According to MS0, the (100) La2Pd2Sn surface (P4/mbm, tetragonal) (11.7 Å film) has a WF of 2.54 eV.

At the r²SCAN level, Li2Ge2O5 (Ccc2, orthorhombic) shows an energy separation between the two highest valence bands of 0.05 eV.

According to r²SCAN, YAu2Si2 (P4/nmm, tetragonal) has a color coordinate L* of 80, a redness (a*) of -2, a CIE 1976 b* coordinate of 3 and a CIELAB chroma C* of 3.

At the r²SCAN+rVV10 level, SrTa2O6(100) covered by Nb2AlC(0001) (remark: this method failed a lab check: work of separation) shows a work of separation (WoS) of 1.80 J/m².

According to r²SCAN, AsTeO5 (C2/c, monoclinic) has an As 4s partial density of states at the Fermi level per eV per As atom of 0.005, an As 4p partial density of states at the Fermi level per eV per As atom of 0.016, a Te 5s partial density of states at the Fermi level per eV per Te atom of 0.13, a Te 5p partial density of states at the Fermi level per eV per Te atom of 0.023 and an O 2p partial density of states at the Fermi level per eV per O atom of 0.045.

At the HSE level, La2SeF4 (R-3m, rhombohedral) shows a calculated energy band gap of 4.26 eV.

According to r²SCAN, Ca4CrN4 (Pnma) has a n(Cr 3d) per atom summed over filled states of 4.5, a chromium 3d band centre (filled states only, valence band top at zero) of -2.90 eV, a n(N 2p) per atom summed over filled states of 4.5 and a nitrogen 2p band centre (filled states only, valence band top at zero) of -2.25 eV.

At the r²SCAN level, Sc4Ni3Cu2 (C2/m, monoclinic) shows an interband ε2 at 3 eV of 12 and an interband ε2 at 5 eV of 8.0.